formula & space group & system & theory & remark & result \\
\hline
ordered Hf$_{1.5}$Ti$_{0.5}$Cu & P4mm, #99 & - & r2SCAN & - & D(E$_F$) with spin-orbit interaction 0.47 per eV per atom; SOC-corrected cohesive energy 5.22 eV per atom \\
HfPbS3Te & P3m1 & on the lattice of HfSnS3Te & vdW-DF2 & - & density of electronic states g(E) within roughly 0.2 eV on either side of the Fermi level 0.512 states/eV per atom \\
As$_4$S$_2$TeSeCl$_4$ & Cm, #8 & - & TASK & - & m$_h$* (harmonic average over directions) 1.553 m_e \\
Cs$_2$Ac$_2$PuO$_6$ & C2/m, #12 & - & r²SCAN shifted to the HSE06 gap & - & refractive index at 589 nm nearly normal to the ab plane 1.76; index of refraction along b at a wavelength of 589 nm 1.86; real part of the refractive index at 589 nm with the electric field 8° off the a axis 1.87 \\
SrGe$_4$Se$_5$ & Immm, #71 & - & LDA & doubtful: it includes the strain energy of another functional's geometry & heat of formation -0.54 eV per atom \\
Na2TiSb2S6 & C2/m & - & r2SCAN & - & ΔE$_{hull}$ 35 meV/atom; cohesive energy per atom 3.66 eV per atom; density ρ 3.48 g/cm³; E$_{form}$ (SOC) -0.955 eV per atom \\
Ag(110)/ML BiOI junction & - & - & r²SCAN+rVV10 & - & unrelaxed separation energy per unit area 0.518 J/m2; vertical separation d$_z$ at the interface 2.653 Å; contact work function 4.170 eV \\
YWN$_3$ & Ia$\bar{3}$, #206 & - & r2SCAN & - & heat of formation -1.17 eV per atom \\
ordered HgS$_{0.4}$Se$_{0.6}$ & R3m, #160 & - & PET-OMAD-S (machine-learned potential) & - & elastic stiffness constant C$_{44}$ 11.86 GPa; Poisson's ratio (Voigt–Reuss–Hill average) 0.379; polycrystalline longitudinal elastic wave velocity v$_l$ 3.001 km s⁻¹; shear sound speed (polycrystalline) 1.327 km s⁻¹; elastic Debye temperature θ$_D$ 147.9 K \\
La3Cu7Si4 & C2/m & - & r2SCAN & - & number of 5d electrons per lanthanum atom in filled states 2.5; occupied La 5d band centre relative to E$_F$ -2.77 eV; number of 4f electrons per lanthanum atom in filled states 0.2; occupied La 4f band centre relative to E$_F$ -2.03 eV; number of 3d electrons per copper atom in filled states 9.7; occupied Cu 3d band centre relative to E$_F$ -3.23 eV \\
SrZnSi2N4 & I-4 & - & PET-OMAD-S+D3(BJ) (machine-learned potential) & - & softest optical mode frequency at q = 0 (negative if unstable) 158.1 cm^-1; directionally averaged lattice thermal conductivity κ$_L$ at 300 K 4.798 W m⁻¹ K⁻¹; lattice contribution to the thermal conductivity normal to the c axis at 300 K 5.379 W m⁻¹ K⁻¹; c-axis component of the lattice thermal conductivity tensor at 300 K 3.636 W m⁻¹ K⁻¹; mean phonon thermal conductivity κ$_{ph}$ at 300 K, excluding phonon-isotope scattering 4.845 W m⁻¹ K⁻¹ \\
V4InGaC2 & P-6m2 & - & r2SCAN & - & density of states at the Fermi level 0.61 per eV per atom \\
MnCo$_4$In$_3$ & R$\bar{3}$m, #166 & (0001) in-plane biaxial strain of +0.5% & PBEsol & - & unit cell dimension a 4.277 Å; c lattice constant 20.93 Å; density ρ 9.543 g/cm³; mean nearest-neighbour (NN) spacing 2.546 Å; shortest Mn–neighbor distance in the first coordination shell 2.550 Å; longest Mn–X distance (X = first-shell neighbor) 2.614 Å \\
HfZrS2Te2 & Cm & - & r²SCAN+D3(BJ) & - & softest optical mode frequency at q = 0 (negative if unstable) 63.10 cm^-1 \\
corundum-type Mg$_4$Ta$_2$O$_9$ & - & tantalum-on-magnesium antisite defect, 4d position, fractional coordinates 1/3, 2/3, 0.31 & DD-RSH-CAM & - & photoluminescence linewidth at 300 K for recombination of a valence-band hole with the defect in charge state +2 0.82 eV \\
CoInGa$_2$ & Cmcm, #63 & - & r2SCAN & - & density of states at the Fermi level 0.37 per eV per atom \\
CaSn(AsO$_4$)$_2$ & C2/m, #12 & - & r²SCAN + SOC & - & valence-band spin splitting 0.00 meV; VB spin-splitting coefficient α 0.00 eV Å; magnitude of the conduction-band spin splitting 0.00 meV; conduction-band spin-splitting constant α 0.00 eV Å \\
ScAlO3 & P63/mmc & - & PBEsol & - & softest optical mode frequency at q = 0 (negative if unstable) -77.49 cm^-1; relative permittivity ε$_r$ (electronic contribution, averaged over directions) 4.182; long-wavelength index of refraction (isotropic average) 2.045; optical birefringence (extraordinary minus ordinary) -0.027 \\
CrTiO$_4$(SO$_4$) & P1, #1 & - & r2SCAN & - & number of 2p electrons per oxygen atom in filled states 4.7; VBM-referenced center of mass of the occupied O 2p partial DOS -2.64 eV \\
PbUO$_2$(SeO$_3$)$_2$ & Pmc2$_1$, #26 & native oxygen interstitial, growth conditions giving the lowest defect formation energy & r²SCAN with HSE06 band edges & further charges may be stable & ΔH$_f$ (E$_F$ = E$_{VBM}$ + E$_g$/2) 1.27 eV \\
Ca$_2$Ir$_2$Ga$_3$Al & Cm, #8 & - & r2SCAN & - & number of 3p electrons per aluminum atom in filled states 2.2; occupied Al 3p band centre relative to E$_F$ -3.19 eV \\
BaGa$_2$H$_2$ & P$\bar{3}$m1, #164 & - & r2SCAN & - & percent expansion of the a axis for 1% volume expansion 0.24; Δc/c (%) per 1% ΔV/V 0.53 \\
Ca$_2$Ni$_3$IrAs$_4$ & P$\bar{4}$m2, #115 & - & r2SCAN & - & number of 3d electrons per nickel atom in filled states 8.9; occupied Ni 3d band centre relative to E$_F$ -2.26 eV; number of 5d electrons per iridium atom in filled states 8.1; occupied Ir 5d band centre relative to E$_F$ -3.16 eV; number of 4s electrons per arsenic atom in filled states 1.7; occupied As 4s band centre relative to E$_F$ -11.89 eV \\
MnSiON(001) & Pca2$_1$, #29 & top layer half a layer of O, then Si & r2SCAN & - & vacuum work function 4.68 eV \\
SrLaCuTe3 & Cmcm & - & r²SCAN+rVV10 & - & ΔE$_{hull}$ 39 meV/atom; cohesive energy per atom 4.43 eV per atom; density ρ 5.90 g/cm³; E$_{form}$ (SOC) -1.454 eV per atom \\
LaNiIr & P-6m2 & - & r2SCAN & - & lightness (L*) 80; a* (CIELAB colour) 3; CIE 1976 b* coordinate -3; metric chroma C*$_{ab}$ 4 \\
GeSiAsP & P3m1, #156 & - & r²SCAN+rVV10 and r²SCAN & - & maximum squared thickness-shear coupling factor 0.3 %; max. e31,f (clamped film) 0.21 C m⁻²; maximum energy harvesting figure of merit 0.41 GPa \\
CuAu$_4$Al & Cmmm, #65 & - & r2SCAN & - & Cu 3d partial density of states at the Fermi level per eV per Cu atom 0.094; Au 5d partial density of states at the Fermi level per eV per Au atom 0.098; Al 3p partial density of states at the Fermi level per eV per Al atom 0.41 \\
amorphous Hf$_{0.35}$Y$_{0.34}$Zr$_{0.31}$O$_x$N$_y$ (N/(N+O) = 0.34) & - & - & r²SCAN with HSE06's shift & a learned potential made the glass & theoretical optical gap E$_{opt}$ from Tauc extrapolation 3.428 eV; refractive index at a wavelength of 633 nm 2.330 \\
ordered Mg$_{0.75}$Zn$_{0.25}$Se & P$\bar{4}$3m, #215 & - & HSE06 & - & theoretical smallest direct gap 3.225 eV \\
Heusler Ru$_2$CrGe & - & - & r2SCAN & - & shear elastic modulus 149 GPa; tensile modulus 372 GPa \\
CuMn$_2$Se$_2$S$_2$ & F$\bar{4}$3m, #216 & - & HSE06 & - & theoretical energy gap for one spin direction 1.54 eV \\